DFT results

In2 Pd1 Pt2 Ti3 Zn1 in Amm2 | r2SCAN+D3(BJ)-ATM+SOC | density of electronic states g(E) within roughly 0.4 eV on either side of the Fermi level: 0.654 states/eV per atom
Ti3GaN2 in P63/mmc, at 5 GPa | MGGAC | density of electronic states g(E) within roughly 0.4 eV on either side of the Fermi level: 0.455 states/eV per atom
Lu1 Se2 in P4/nmm | WC | density of electronic states g(E) within roughly 0.4 eV on either side of the Fermi level: 0.151 states/eV per atom
Hf3 Ni1 Sb2 Zr3 in P31m, neutral Va$_{Sb}$ center, 27-atom supercell | r²SCAN | density of electronic states g(E) within roughly 0.4 eV on either side of the Fermi level: 0.828 states/eV per atom
V11Co in Immm, +2.4% uniaxial strain along [001] | HSE | density of electronic states g(E) within roughly 0.4 eV on either side of the Fermi level: 0.913 states/eV per atom | ΔE vs. the undeformed cell: 3.107 meV/atom | stress along the uniaxial loading direction (positive for tension): 3.248 GPa
Co6 Ge2 Si1 in P$\bar{6}$2m, Sb$_{Ge}$ center, 1-in-6 replacement | HSE (remark: doubtful: the cell isn't fully relaxed) | density of electronic states g(E) within roughly 0.4 eV on either side of the Fermi level: 0.226 states/eV per atom | electron spin polarization in an energy window around E$_{F}$: 38.06 % | total spin moment m$_{s}$ of the cell: 27.5 μB | maximum atom-resolved spin moment: 1.976 μB
RuB in P-6m2, Zn substituting for Ru, 12.5% Zn | GGA-PBEsol | density of electronic states g(E) within roughly 0.4 eV on either side of the Fermi level: 0.246 states/eV per atom
Ag6 Sr1 Zn6 in C2/m, neutral Va$_{Zn}$ center (site 1 of 3), 26-atom supercell | rev-vdW-DF2 | density of electronic states g(E) within roughly 0.4 eV on either side of the Fermi level: 0.344 states/eV per atom